- SrH2 (P63/mmc), holes: HSE06 with spin–orbit coupling highest power factor over relaxation time (300 K) 4.9 ×10¹⁰ W/(m K² s), highest power factor over relaxation time (600 K) 12 ×10¹⁰ W/(m K² s), highest power factor over relaxation time (900 K) 20 ×10¹⁰ W/(m K² s)
- Hg2Ag2BaO4 (P4/nbm), n-type carriers: r2SCAN with spin–orbit coupling highest power factor over relaxation time (300 K) 2.6 ×10¹⁰ W/(m K² s), highest power factor over relaxation time (600 K) 10 ×10¹⁰ W/(m K² s), highest power factor over relaxation time (900 K) 22 ×10¹⁰ W/(m K² s)
- ZnCd2Te2Se (Cmc21), valence-band holes: HSE06 with spin–orbit coupling highest power factor over relaxation time (with a coefficient of at least 100 microvolt per K, 300 K) 4.4 ×10¹⁰ W/(m K² s)
- CaZnOSe (P63mc), holes: HSE06 with spin–orbit coupling highest power factor over relaxation time (with a coefficient of at least 100 microvolt per K, 300 K) 4.6 ×10¹⁰ W/(m K² s), highest power factor over relaxation time (with a coefficient of at least 100 microvolt per K, 600 K) 16 ×10¹⁰ W/(m K² s)
- chalcopyrite magnesium germanium phosphide, valence-band holes: r2SCAN with spin–orbit coupling highest power factor over relaxation time (300 K) 14 ×10¹⁰ W/(m K² s), highest power factor over relaxation time (600 K) 41 ×10¹⁰ W/(m K² s), highest power factor over relaxation time (900 K) 63 ×10¹⁰ W/(m K² s)
- monoclinic zirconia, valence-band holes: r2SCAN with spin–orbit coupling highest power factor over relaxation time (300 K) 14 ×10¹⁰ W/(m K² s), highest power factor over relaxation time (600 K) 28 ×10¹⁰ W/(m K² s), highest power factor over relaxation time (900 K) 40 ×10¹⁰ W/(m K² s)
- SnLaF7 (P21/c), valence-band holes: HSE06 with spin–orbit coupling (remark: The holes are so heavy that they may hop rather than move in bands, which the calculation assumes) highest power factor over relaxation time (300 K) 4.1 ×10¹⁰ W/(m K² s), highest power factor over relaxation time (600 K) 4.1 ×10¹⁰ W/(m K² s), highest power factor over relaxation time (900 K) 5.0 ×10¹⁰ W/(m K² s)
- Ba3CaGe2 (Ibam), electrons: HSE06 with spin–orbit coupling highest power factor over relaxation time (600 K) 17 ×10¹⁰ W/(m K² s), highest power factor over relaxation time (900 K) 26 ×10¹⁰ W/(m K² s)
- Ag2SiS3 (P21/c), n-type carriers: r2SCAN with spin–orbit coupling highest power factor over relaxation time (300 K) 2.1 ×10¹⁰ W/(m K² s), highest power factor over relaxation time (900 K) 13 ×10¹⁰ W/(m K² s)
- CsC4O3N2H4I (P-1), valence-band holes: HSE06 with spin–orbit coupling highest power factor over relaxation time (300 K) 7.1 ×10¹⁰ W/(m K² s), highest power factor over relaxation time (600 K) 7.4 ×10¹⁰ W/(m K² s), highest power factor over relaxation time (900 K) 7.1 ×10¹⁰ W/(m K² s)
- Ba5Se4S (Immm), n-type carriers: HSE06 with spin–orbit coupling highest power factor over relaxation time (300 K) 9.5 ×10¹⁰ W/(m K² s), highest power factor over relaxation time (600 K) 28 ×10¹⁰ W/(m K² s), highest power factor over relaxation time (900 K) 51 ×10¹⁰ W/(m K² s)
- BaB2Se6 (Cmce), valence-band holes: HSE06 with spin–orbit coupling highest power factor over relaxation time (300 K) 4.2 ×10¹⁰ W/(m K² s), highest power factor over relaxation time (600 K) 12 ×10¹⁰ W/(m K² s), highest power factor over relaxation time (900 K) 17 ×10¹⁰ W/(m K² s)
- MgZnO2 (P3m1), electrons: HSE06 with spin–orbit coupling highest power factor over relaxation time (300 K) 2.3 ×10¹⁰ W/(m K² s), highest power factor over relaxation time (600 K) 6.4 ×10¹⁰ W/(m K² s), highest power factor over relaxation time (900 K) 11 ×10¹⁰ W/(m K² s)
- Ca10P6O24Se (P-3), n-type carriers: r2SCAN with spin–orbit coupling highest power factor over relaxation time (300 K) 4.3 ×10¹⁰ W/(m K² s), highest power factor over relaxation time (600 K) 11 ×10¹⁰ W/(m K² s), highest power factor over relaxation time (900 K) 16 ×10¹⁰ W/(m K² s)
- Ba7PdB6O18 (R-3), valence-band holes: r2SCAN with spin–orbit coupling (remark: The holes are so heavy that they may hop rather than move in bands, which the calculation assumes) highest power factor over relaxation time (300 K) 5.9 ×10¹⁰ W/(m K² s), highest power factor over relaxation time (600 K) 6.1 ×10¹⁰ W/(m K² s), highest power factor over relaxation time (900 K) 6.0 ×10¹⁰ W/(m K² s)
- hexagonal barium zirconium selenide (P63/mmc), n-type carriers: r2SCAN with spin–orbit coupling (remark: The undoped crystal's own electrons and holes change the coefficient by 10 μV/K or more up to 10¹⁹ per cm³ at 300 K, up to 10²⁰ at 600 K and up to 10²⁰ at 900 K, and the second set's often at heavier doping and lower temperature too. Those values, of which some even have their sign reversed, hang on the gap, and on giving electrons and holes the same relaxation time. r2SCAN can close a real gap. HSE06 gives these bands a gap of 0.02 eV) highest power factor over relaxation time (300 K) 7.6 ×10¹⁰ W/(m K² s), highest power factor over relaxation time (600 K) 20 ×10¹⁰ W/(m K² s), highest power factor over relaxation time (900 K) 27 ×10¹⁰ W/(m K² s)
- Ca3Al2N4 (C2/c), electrons: r2SCAN with spin–orbit coupling highest power factor over relaxation time (300 K) 5.5 ×10¹⁰ W/(m K² s), highest power factor over relaxation time (600 K) 14 ×10¹⁰ W/(m K² s), highest power factor over relaxation time (900 K) 24 ×10¹⁰ W/(m K² s)
- Bi6TeO12 (R-3), n-type carriers: r2SCAN with spin–orbit coupling highest power factor over relaxation time (300 K) 16 ×10¹⁰ W/(m K² s), highest power factor over relaxation time (600 K) 25 ×10¹⁰ W/(m K² s), highest power factor over relaxation time (900 K) 29 ×10¹⁰ W/(m K² s)
- C5H6BiCl4N (Cc), valence-band holes: r2SCAN with spin–orbit coupling highest power factor over relaxation time (300 K) 9.1 ×10¹⁰ W/(m K² s), highest power factor over relaxation time (600 K) 18 ×10¹⁰ W/(m K² s), highest power factor over relaxation time (900 K) 19 ×10¹⁰ W/(m K² s)
- YSeO4F (C2/m), n-type carriers: HSE06 with spin–orbit coupling highest power factor over relaxation time (with a coefficient of at least 100 microvolt per K, 300 K) 4.7 ×10¹⁰ W/(m K² s)
- Zn4P6S18 (C2/m), valence-band holes: HSE06 with spin–orbit coupling highest power factor over relaxation time (300 K) 7.7 ×10¹⁰ W/(m K² s), highest power factor over relaxation time (600 K) 12 ×10¹⁰ W/(m K² s), highest power factor over relaxation time (900 K) 13 ×10¹⁰ W/(m K² s)
- strontium zinc tantalate (Sr3ZnTa2O9) (P-3m1), valence-band holes: r2SCAN with spin–orbit coupling highest power factor over relaxation time (300 K) 51 ×10¹⁰ W/(m K² s), highest power factor over relaxation time (600 K) 95 ×10¹⁰ W/(m K² s), highest power factor over relaxation time (900 K) 110 ×10¹⁰ W/(m K² s)
- In5AgTe8 (P-42m), n-type carriers: r2SCAN with spin–orbit coupling (remark: The undoped crystal's own electrons and holes change the coefficient by 10 μV/K or more up to 10¹⁸ per cm³ at 900 K, and the second set's often at heavier doping and lower temperature too. Those values hang on the gap, and on giving electrons and holes the same relaxation time. r2SCAN usually makes a gap too narrow. HSE06 gives these bands a gap of 0.90 eV) highest power factor over relaxation time (300 K) 7.8 ×10¹⁰ W/(m K² s), highest power factor over relaxation time (600 K) 26 ×10¹⁰ W/(m K² s), highest power factor over relaxation time (900 K) 45 ×10¹⁰ W/(m K² s)
- CH3NH3AsO2·H2O (P21), electrons: HSE06 with spin–orbit coupling highest power factor over relaxation time (300 K) 8.9 ×10¹⁰ W/(m K² s), highest power factor over relaxation time (600 K) 22 ×10¹⁰ W/(m K² s), highest power factor over relaxation time (900 K) 30 ×10¹⁰ W/(m K² s)